Calculations on free holes in nitratine (NNaO3) with r2SCAN with spin–orbit coupling (remark: The holes are so heavy that they may hop rather than move in bands, which the calculation assumes) yield a maximum PF/τ at 300 K of 27 ×10¹⁰ W/(m K² s), a maximum PF/τ at 600 K of 28 ×10¹⁰ W/(m K² s) and a maximum PF/τ at 900 K of 25 ×10¹⁰ W/(m K² s).